Calculated properties

Cr4InGeN2 [P-6m2] | r²SCAN | ΔE_hull 88 meV/atom | cohesive energy 4.07 eV atom⁻¹ | DOS at the Fermi level 0.39 per eV per atom | γ_band 7.36 mJ/(mol K²) | ρ 6.89 g/cm^3
GaYSi [No. 109] | r²SCAN | ΔE_hull 7 meV/atom | cohesive energy 4.60 eV atom⁻¹ | DOS at the Fermi level 0.15 per eV per atom | γ_band 1.08 mJ/(mol K²) | ρ 5.25 g/cm^3
Co3Mn [No. 71] | r²SCAN | ΔE_hull 0.0 meV/atom | cohesive energy 4.47 eV atom⁻¹ | DOS at the Fermi level 0.51 per eV per atom | γ_band 4.76 mJ/(mol K²) | ρ 8.33 g/cm^3
AlIr3Ti2 [No. 65] | r²SCAN | ΔE_hull 100 meV/atom | cohesive energy 6.66 eV atom⁻¹ | DOS at the Fermi level 0.86 per eV per atom | γ_band 12.18 mJ/(mol K²) | ρ 13.34 g/cm^3 | formation energy per atom including spin-orbit coupling -0.924 eV atom⁻¹
Ti3In [P21/m] | r²SCAN | ΔE_hull 0.0 meV/atom | cohesive energy 4.31 eV atom⁻¹ | DOS at the Fermi level 0.65 per eV per atom | γ_band 6.08 mJ/(mol K²) | ρ 5.85 g/cm^3
Al4Ga3PdLa2 [No. 115] | r²SCAN | ΔE_hull 58 meV/atom | cohesive energy 4.14 eV atom⁻¹ | DOS at the Fermi level 0.34 per eV per atom | γ_band 8.1 mJ/(mol K²) | ρ 5.79 g/cm^3
Ru4GaAl3 [Pmmm] | r²SCAN | ΔE_hull 1 meV/atom | cohesive energy 5.47 eV atom⁻¹ | DOS at the Fermi level 0.78 per eV per atom | γ_band 14.80 mJ/(mol K²) | ρ 8.65 g/cm^3
AuLuEuTe3 [No. 11] | r2SCAN+rVV10 | ΔE_hull 9 meV/atom | cohesive energy 4.36 eV atom⁻¹ | DOS at the Fermi level 0.23 per eV per atom | γ_band 3.24 mJ/(mol K²) | ρ 8.65 g/cm^3 | formation energy per atom including spin-orbit coupling -1.299 eV atom⁻¹
MnNiP [P-62m] | r²SCAN | ΔE_hull 0.0 meV/atom | cohesive energy 4.39 eV atom⁻¹ | DOS at the Fermi level 0.26 per eV per atom | γ_band 1.86 mJ/(mol K²) | ρ 6.79 g/cm^3
tin sesquiselenide (Sn2Se3) [No. 167] | r2SCAN+rVV10 | ΔE_hull 130 meV/atom | cohesive energy 3.33 eV atom⁻¹ | DOS at the Fermi level 0.56 per eV per atom | γ_band 6.55 mJ/(mol K²) | ρ 5.76 g/cm^3 | formation energy per atom including spin-orbit coupling -0.321 eV atom⁻¹
Pt4PdCa2Sb3 [No. 115] | r²SCAN | ΔE_hull 93 meV/atom | cohesive energy 4.60 eV atom⁻¹ | DOS at the Fermi level 0.47 per eV per atom | γ_band 11.1 mJ/(mol K²) | ρ 10.33 g/cm^3 | formation energy per atom including spin-orbit coupling -0.709 eV atom⁻¹
TiNb3Sn2B2 [P3m1] | r²SCAN | ΔE_hull 49 meV/atom | cohesive energy 5.87 eV atom⁻¹ | DOS at the Fermi level 0.48 per eV per atom | γ_band 8.96 mJ/(mol K²) | ρ 7.48 g/cm^3 | formation energy per atom including spin-orbit coupling -0.511 eV atom⁻¹
CrMoP2 [No. 44] | r²SCAN | ΔE_hull 96 meV/atom | cohesive energy 4.52 eV atom⁻¹ | DOS at the Fermi level 0.39 per eV per atom | γ_band 3.68 mJ/(mol K²) | ρ 6.32 g/cm^3
Pu2Rb2Br7 [No. 65] | r2SCAN+rVV10 | ΔE_hull 33 meV/atom | cohesive energy 3.70 eV atom⁻¹ | DOS at the Fermi level 0.78 per eV per atom | γ_band 20.2 mJ/(mol K²) | ρ 5.09 g/cm^3 | formation energy per atom including spin-orbit coupling -1.892 eV atom⁻¹
ZrSc2 [No. 155] | r²SCAN | ΔE_hull 20 meV/atom | cohesive energy 4.57 eV atom⁻¹ | DOS at the Fermi level 1.12 per eV per atom | γ_band 7.95 mJ/(mol K²) | ρ 4.14 g/cm^3
La2Si [C2/m] | r²SCAN | ΔE_hull 35 meV/atom | cohesive energy 4.74 eV atom⁻¹ | DOS at the Fermi level 0.33 per eV per atom | γ_band 2.31 mJ/(mol K²) | ρ 5.56 g/cm^3
Ba6PSe2I3 [No. 12] | r2SCAN+rVV10 | ΔE_hull 0.0 meV/atom | cohesive energy 4.15 eV atom⁻¹ | DOS at the Fermi level 0.40 per eV per atom | γ_band 11.3 mJ/(mol K²) | ρ 4.96 g/cm^3 | formation energy per atom including spin-orbit coupling -1.924 eV atom⁻¹
Ag2BaSbSe4 [No. 23] | r2SCAN+rVV10 | ΔE_hull 91 meV/atom | cohesive energy 3.45 eV atom⁻¹ | DOS at the Fermi level 0.20 per eV per atom | γ_band 3.76 mJ/(mol K²) | ρ 5.83 g/cm^3 | formation energy per atom including spin-orbit coupling -0.680 eV atom⁻¹
HoPt2In [P63/mmc] | r²SCAN (remark: 4f levels left out) | ΔE_hull 0.0 meV/atom | DOS at the Fermi level 0.54 per eV per atom | γ_band 5.12 mJ/(mol K²) | ρ 13.95 g/cm^3 | formation energy per atom including spin-orbit coupling -1.074 eV atom⁻¹
Zn4Sc3La [No. 123] | r²SCAN | ΔE_hull 64 meV/atom | cohesive energy 3.06 eV atom⁻¹ | DOS at the Fermi level 0.88 per eV per atom | γ_band 16.56 mJ/(mol K²) | ρ 5.41 g/cm^3
YMgPt2P2 [P63/mmc] | r²SCAN | ΔE_hull 12 meV/atom | cohesive energy 5.18 eV atom⁻¹ | DOS at the Fermi level 0.31 per eV per atom | γ_band 4.38 mJ/(mol K²) | ρ 8.91 g/cm^3 | formation energy per atom including spin-orbit coupling -1.169 eV atom⁻¹
Y2Ru3Ir [P63/mmc] | r²SCAN | ΔE_hull 0.0 meV/atom | cohesive energy 6.19 eV atom⁻¹ | DOS at the Fermi level 0.80 per eV per atom | γ_band 11.34 mJ/(mol K²) | ρ 10.56 g/cm^3 | formation energy per atom including spin-orbit coupling -0.482 eV atom⁻¹
Ru2Ir [Cm] | r²SCAN | ΔE_hull 12 meV/atom | cohesive energy 6.62 eV atom⁻¹ | DOS at the Fermi level 0.79 per eV per atom | γ_band 5.55 mJ/(mol K²) | ρ 15.91 g/cm^3 | formation energy per atom including spin-orbit coupling -0.050 eV atom⁻¹
SnAuAgLa [No. 216] | r²SCAN | ΔE_hull 140 meV/atom | cohesive energy 3.95 eV atom⁻¹ | DOS at the Fermi level 0.41 per eV per atom | γ_band 3.88 mJ/(mol K²) | ρ 9.94 g/cm^3 | formation energy per atom including spin-orbit coupling -0.576 eV atom⁻¹
Ti2AuSn [P4/mmm] | r²SCAN | ΔE_hull 0.0 meV/atom | cohesive energy 4.46 eV atom⁻¹ | DOS at the Fermi level 0.33 per eV per atom | γ_band 3.08 mJ/(mol K²) | ρ 9.48 g/cm^3 | formation energy per atom including spin-orbit coupling -0.464 eV atom⁻¹
Zn2Mg5Ca [No. 71] | r²SCAN | ΔE_hull 13 meV/atom | cohesive energy 1.81 eV atom⁻¹ | DOS at the Fermi level 0.38 per eV per atom | γ_band 7.20 mJ/(mol K²) | ρ 2.72 g/cm^3
AuNiNb2 [No. 123] | r²SCAN | ΔE_hull 89 meV/atom | cohesive energy 5.36 eV atom⁻¹ | DOS at the Fermi level 0.66 per eV per atom | γ_band 6.24 mJ/(mol K²) | ρ 11.67 g/cm^3 | formation energy per atom including spin-orbit coupling -0.159 eV atom⁻¹
Ba4CaB3N6 [Im-3m] | r²SCAN | ΔE_hull 49 meV/atom | cohesive energy 5.27 eV atom⁻¹ | DOS at the Fermi level 0.71 per eV per atom | γ_band 23.5 mJ/(mol K²) | ρ 4.76 g/cm^3
Ti3Sc [No. 59] | r²SCAN | ΔE_hull 72 meV/atom | cohesive energy 4.45 eV atom⁻¹ | DOS at the Fermi level 0.90 per eV per atom | γ_band 8.48 mJ/(mol K²) | ρ 4.13 g/cm^3
Ni3La3Ge [No. 12] | r²SCAN | ΔE_hull 99 meV/atom | cohesive energy 4.64 eV atom⁻¹ | DOS at the Fermi level 0.90 per eV per atom | γ_band 14.77 mJ/(mol K²) | ρ 7.22 g/cm^3
Zn4Ni15Ge [No. 123] | r²SCAN | ΔE_hull 19 meV/atom | cohesive energy 4.11 eV atom⁻¹ | DOS at the Fermi level 0.63 per eV per atom | γ_band 29.6 mJ/(mol K²) | ρ 9.14 g/cm^3
Pu2ClF6 [No. 71] | r²SCAN | ΔE_hull 6 meV/atom | cohesive energy 5.22 eV atom⁻¹ | DOS at the Fermi level 0.74 per eV per atom | γ_band 15.66 mJ/(mol K²) | ρ 7.70 g/cm^3 | formation energy per atom including spin-orbit coupling -3.767 eV atom⁻¹